r²SCAN predicts that Co5Ni3Pt7 [I4mm] has a conventional cell volume of 392.4 Å³, a number of formula units Z of 2 and a volume per atom of 13.08 Å³.